{"compound": "monoclinic ordered Hg₀.₅Zn₀.₅F₂", "space_group": "C2/c", "method": "G0W0 from HSE06", "least direct gap by G0W0 from HSE06 [eV]": 5.95, "excess of the least direct gap over the band gap by G0W0 from HSE06 [eV]": 0.27}
{"compound": "orthorhombic ZnAlSbTe", "space_group": "Pmm2", "method": "G0W0 from HSE06", "least direct gap by G0W0 from HSE06 [eV]": 1.91, "excess of the least direct gap over the band gap by G0W0 from HSE06 [eV]": 0.19}